Compound & Symmetry & Functional & Result \\
\hline
MgS & P6$_3$mc & r2SCAN & volume of the unit cell 361.2 Å³; number of atoms in the cell 16 \\
AlZn$_2$Rh$_3$ & P4/mmm & r2SCAN & cell volume V (6 atoms) 79.38 Å³; volume per atom 13.23 Å³ \\